First-principles data

We ran r2SCAN+rVV10 on BP(110) on NaF(100), coincidence cell 2 and found that its work of separation (WoS) is 0.259 J m-2, its shortest nearest-neighbour distance across the interface is 2.99 Å and its interface dipole potential is 0.184 eV.
We ran r2SCAN+rVV10 on tetragonal YSi2(001) on LaRu2(100) and found that its work of separation (WoS) is 4.03 J m-2, its shortest nearest-neighbour distance across the interface is 2.33 Å and its contact potential difference (CPD) is 0.89 eV.
We ran r2SCAN+rVV10 on TiIr3(100) on TiPtSn(100) (remark: this method failed a lab check: work of separation) and found that its work of separation (WoS) is 3.85 J m-2.
When YZn(100) on ZrTe3(001), coincidence cell 2 is calculated with r2SCAN+rVV10, the work of separation (WoS) is 2.08 J m-2, the shortest nearest-neighbour distance across the interface is 3.00 Å and the contact potential difference (CPD) is -1.80 eV.
We ran r2SCAN+rVV10 on W(110) on a Ta-terminated Ta2N(10−11) substrate and found that its interfacial cleavage energy is 5.07 J m-2, its Wad (capped at 2γ_metal) is 5.07 J m-2, its equilibrium wetting angle θeq is 72.8 ° and its interface distance d_int is 1.92 Å.
When RuTe2(100) on MnTe(10-10) is calculated with r2SCAN+rVV10, the work of separation (WoS) is 0.89 J m-2, the shortest nearest-neighbour distance across the interface is 2.72 Å and the interface dipole potential is -0.42 eV.
We ran r2SCAN+rVV10 on Pt3Si(10-1) on Au(111) and found that its work of separation (WoS) is 2.37 J m-2, its shortest nearest-neighbour distance across the interface is 2.38 Å and its contact potential difference (CPD) is -0.0664 eV.
When SrF2(110) on CuGaS2(101) is calculated with r2SCAN+rVV10, the work of separation (WoS) is 0.566 J m-2, the shortest nearest-neighbour distance across the interface is 1.85 Å and the interface dipole potential is -1.94 eV.